crystal & space group & functional & energy difference ΔE with respect to the Cmmm ordered configuration [meV atom⁻¹] \\
\hline
monoclinic Pb4SSeTe2 & P2/m, no. 10 & PET-OMat-S (machine-learned potential) & -36.33 \\